alphaII-VO(PO₄) / r2SCAN+rVV10 / vib. entropy (50 K) 4.9 J/(mol K) / vib. entropy (100 K) 21.0 J/(mol K) / vib. entropy (200 K) 63.7 J/(mol K) / vib. entropy (298 K) 102.9 J/(mol K) / vib. entropy (600 K) 195.3 J/(mol K) / vib. entropy (1000 K) 275.8 J/(mol K); vs measured: VO(PO4) (phase not stated): standard entropy 125.1 J/(mol K) (298 K)
Cs3NbSe4 (space group Pnma) / r2SCAN+rVV10 / vib. entropy (50 K) 98.4 J/(mol K) / vib. entropy (100 K) 196.0 J/(mol K) / vib. entropy (200 K) 316.8 J/(mol K) / vib. entropy (298 K) 392.0 J/(mol K) / vib. entropy (600 K) 528.8 J/(mol K) / vib. entropy (1000 K) 629.6 J/(mol K)
half-Heusler MgAuSn / r2SCAN meta-GGA / vib. entropy (50 K) 17.1 J/(mol K) / vib. entropy (100 K) 46.2 J/(mol K) / vib. entropy (200 K) 89.4 J/(mol K) / vib. entropy (298 K) 117.3 J/(mol K) / vib. entropy (600 K) 168.3 J/(mol K) / vib. entropy (1000 K) 206.4 J/(mol K)
AgZnInTe₃ (space group Cm) / r2SCAN+rVV10 / vib. entropy (50 K) 58.2 J/(mol K) / vib. entropy (100 K) 125.4 J/(mol K) / vib. entropy (200 K) 216.6 J/(mol K) / vib. entropy (298 K) 273.6 J/(mol K) / vib. entropy (600 K) 376.8 J/(mol K) / vib. entropy (1000 K) 453.0 J/(mol K)
RhPS (space group P213) / r2SCAN meta-GGA / vib. entropy (50 K) 1.5 J/(mol K) / vib. entropy (100 K) 10.2 J/(mol K) / vib. entropy (200 K) 35.7 J/(mol K) / vib. entropy (298 K) 58.5 J/(mol K) / vib. entropy (600 K) 105.6 J/(mol K) / vib. entropy (1000 K) 142.5 J/(mol K)
KFe(SO₄)₂ (space group C2/m) / r2SCAN+U / vib. entropy (50 K) 24 J/(mol K) / vib. entropy (100 K) 72 J/(mol K) / vib. entropy (200 K) 160 J/(mol K) / vib. entropy (298 K) 230 J/(mol K) / vib. entropy (600 K) 391 J/(mol K) / vib. entropy (1000 K) 529 J/(mol K)
NaCu2O2 (space group Pnma) / r2SCAN meta-GGA / vib. entropy (50 K) 8.5 J/(mol K) / vib. entropy (100 K) 32.5 J/(mol K) / vib. entropy (200 K) 79.5 J/(mol K) / vib. entropy (298 K) 117.5 J/(mol K) / vib. entropy (600 K) 196.0 J/(mol K) / vib. entropy (1000 K) 257.5 J/(mol K)
Pd(SO4)2 (space group C2/m) / r2SCAN+rVV10 / vib. entropy (50 K) 21 J/(mol K) / vib. entropy (100 K) 54 J/(mol K) / vib. entropy (200 K) 122 J/(mol K) / vib. entropy (298 K) 183 J/(mol K) / vib. entropy (600 K) 327 J/(mol K) / vib. entropy (1000 K) 452 J/(mol K)
MgZnSe₂ (space group Pnma) / r2SCAN+rVV10 / vib. entropy (50 K) 22.8 J/(mol K) / vib. entropy (100 K) 56.0 J/(mol K) / vib. entropy (200 K) 108.8 J/(mol K) / vib. entropy (298 K) 144.8 J/(mol K) / vib. entropy (600 K) 212.0 J/(mol K) / vib. entropy (1000 K) 262.4 J/(mol K)
GeO (space group Pca2₁) / r2SCAN+rVV10 / vib. entropy (50 K) 4.8 J/(mol K) / vib. entropy (100 K) 14.4 J/(mol K) / vib. entropy (200 K) 33.0 J/(mol K) / vib. entropy (298 K) 48.0 J/(mol K) / vib. entropy (600 K) 79.0 J/(mol K) / vib. entropy (1000 K) 103.6 J/(mol K); vs measured: GeO (phase not stated): standard entropy 50 J/(mol K) (298.15 K, brown form)
Ba₃Rh₂MoO₉ (space group P6₃/mmc) / r2SCAN meta-GGA / vib. entropy (50 K) 30 J/(mol K) / vib. entropy (100 K) 98 J/(mol K) / vib. entropy (200 K) 230 J/(mol K) / vib. entropy (298 K) 339 J/(mol K) / vib. entropy (600 K) 568 J/(mol K) / vib. entropy (1000 K) 752 J/(mol K)
MgIn₆WO₁₂ (space group P1̄) / r2SCAN+U / vib. entropy (50 K) 26 J/(mol K) / vib. entropy (100 K) 98 J/(mol K) / vib. entropy (200 K) 262 J/(mol K) / vib. entropy (298 K) 404 J/(mol K) / vib. entropy (600 K) 710 J/(mol K) / vib. entropy (1000 K) 954 J/(mol K)
Ba₂Ag₂SeSF₂ (space group P4mm) / r2SCAN meta-GGA / vib. entropy (50 K) 53.6 J/(mol K) / vib. entropy (100 K) 132.8 J/(mol K) / vib. entropy (200 K) 246.4 J/(mol K) / vib. entropy (298 K) 320.8 J/(mol K) / vib. entropy (600 K) 456.8 J/(mol K) / vib. entropy (1000 K) 558.4 J/(mol K)
CaAl₂Te₄ (space group P4/nbm) / r2SCAN+rVV10 / vib. entropy (50 K) 46.2 J/(mol K) / vib. entropy (100 K) 114.1 J/(mol K) / vib. entropy (200 K) 210.0 J/(mol K) / vib. entropy (298 K) 273.7 J/(mol K) / vib. entropy (600 K) 391.3 J/(mol K) / vib. entropy (1000 K) 479.5 J/(mol K)
RbGd2CuS4 (space group Cmcm) / r2SCAN meta-GGA / vib. entropy (50 K) 33.6 J/(mol K) / vib. entropy (100 K) 100.0 J/(mol K) / vib. entropy (200 K) 206.4 J/(mol K) / vib. entropy (298 K) 278.4 J/(mol K) / vib. entropy (600 K) 412.8 J/(mol K) / vib. entropy (1000 K) 513.6 J/(mol K)
CuInSeS (space group Cc) / r2SCAN meta-GGA / vib. entropy (50 K) 21.6 J/(mol K) / vib. entropy (100 K) 56.0 J/(mol K) / vib. entropy (200 K) 109.6 J/(mol K) / vib. entropy (298 K) 145.6 J/(mol K) / vib. entropy (600 K) 212.8 J/(mol K) / vib. entropy (1000 K) 263.6 J/(mol K)
PbO2 (space group C2/m) / r2SCAN meta-GGA / vib. entropy (50 K) 9.0 J/(mol K) / vib. entropy (100 K) 24.0 J/(mol K) / vib. entropy (200 K) 51.3 J/(mol K) / vib. entropy (298 K) 73.8 J/(mol K) / vib. entropy (600 K) 120.3 J/(mol K) / vib. entropy (1000 K) 157.2 J/(mol K); vs measured: PbO2 (tetragonal, P42/mnm): standard entropy 68.6 J/(mol K) (298 K)
CaNb₄O₁₁ (space group P6₃22) / r2SCAN meta-GGA / vib. entropy (50 K) 19 J/(mol K) / vib. entropy (100 K) 72 J/(mol K) / vib. entropy (200 K) 197 J/(mol K) / vib. entropy (298 K) 306 J/(mol K) / vib. entropy (600 K) 542 J/(mol K) / vib. entropy (1000 K) 736 J/(mol K)
ScTaO4 (space group Pnc2) / r2SCAN meta-GGA / vib. entropy (50 K) 5.4 J/(mol K) / vib. entropy (100 K) 22.8 J/(mol K) / vib. entropy (200 K) 66.0 J/(mol K) / vib. entropy (298 K) 105.6 J/(mol K) / vib. entropy (600 K) 194.4 J/(mol K) / vib. entropy (1000 K) 267.0 J/(mol K)
CuMg₃₀AlO₃₂ (space group P4/mmm) / r2SCAN meta-GGA / vib. entropy (50 K) 13 J/(mol K) / vib. entropy (100 K) 102 J/(mol K) / vib. entropy (200 K) 480 J/(mol K) / vib. entropy (298 K) 890 J/(mol K) / vib. entropy (600 K) 1837 J/(mol K) / vib. entropy (1000 K) 2611 J/(mol K)
Ag₆SbAsS₆ (space group R3) / r2SCAN meta-GGA / vib. entropy (50 K) 161 J/(mol K) / vib. entropy (100 K) 297 J/(mol K) / vib. entropy (200 K) 487 J/(mol K) / vib. entropy (298 K) 613 J/(mol K) / vib. entropy (600 K) 850 J/(mol K) / vib. entropy (1000 K) 1026 J/(mol K)
MgIrF₆ (space group P312) / r2SCAN meta-GGA / vib. entropy (50 K) 12.8 J/(mol K) / vib. entropy (100 K) 46.4 J/(mol K) / vib. entropy (200 K) 119.2 J/(mol K) / vib. entropy (298 K) 179.2 J/(mol K) / vib. entropy (600 K) 303.2 J/(mol K) / vib. entropy (1000 K) 402.4 J/(mol K)
Cs₂Co₃S₄ (space group Ibam) / r2SCAN meta-GGA / vib. entropy (50 K) 48.6 J/(mol K) / vib. entropy (100 K) 122.4 J/(mol K) / vib. entropy (200 K) 239.4 J/(mol K) / vib. entropy (298 K) 319.5 J/(mol K) / vib. entropy (600 K) 470.7 J/(mol K) / vib. entropy (1000 K) 583.2 J/(mol K)
Si2TeSe3 (space group Cm) / r2SCAN+rVV10 / vib. entropy (50 K) 43.2 J/(mol K) / vib. entropy (100 K) 93.0 J/(mol K) / vib. entropy (200 K) 164.4 J/(mol K) / vib. entropy (298 K) 215.4 J/(mol K) / vib. entropy (600 K) 313.8 J/(mol K) / vib. entropy (1000 K) 388.8 J/(mol K)